Simulation summary

According to r2SCAN, La2ZrZn9 (R3m) has a cell volume (hexagonal axes, Z = 3) of 662.0 Å³ and a volume per atom of 18.39 Å³. At the HSE06 level, H4CrO2Br2 (C2/m, #12) (remark: doubtful: it relaxed to a cell whose proportions differ from the given one's by over 8%) shows a cell volume of 294.4 Å³, a number of atoms in the cell of 18 and a volume per atom of 16.36 Å³. At the MS2 level, Y2PdGa (P4/mmm) shows a cell volume (4 atoms) of 87.54 Å³. According to PBE, rock-salt HgS (Fm-3m) has a cell volume of 173.7 Å³ and a number of formula units Z of 4. According to SevenNet-0+D3(BJ) (machine-learned potential), Mn3LiKO6 (C2, #5) has a cell volume (22 atoms) of 270.6 Å³ and a volume per atom of 12.30 Å³. According to Stillinger-Weber (force field), Hg2SeTe (I212121) has a cell volume of 986.3 Å³ and a number of atoms in the cell of 32. According to r2SCAN, ZnCdPt2 (P4/mmm, #123) has a cell volume of 62.24 Å³, a number of formula units Z of 1 and a volume per atom of 15.56 Å³. According to r2SCAN+rVV10, Cd4CsAs2I3 (P4_2/mmc, #131) has a cell volume (20 atoms) of 711.2 Å³. At the r2SCAN level, Ga2InAs3 (C222_1, #20) shows a cell volume (24 atoms) of 589.0 Å³ and a volume per atom of 24.54 Å³. According to r2SCAN+D3(BJ), Na3SeF (Pm-3m) has a cell volume of 87.81 Å³, a number of atoms in the cell of 5 and a volume per atom of 17.56 Å³. At the PBEsol level, ScGaLu2S6 (P-6m2, #187) shows a cell volume (Z = 1) of 224.2 Å³. At the PBEsol level, HfTeH2 (R3m, #160) shows a cell volume (hexagonal axes) of 159.7 Å³ and a number of atoms in the cell of 12.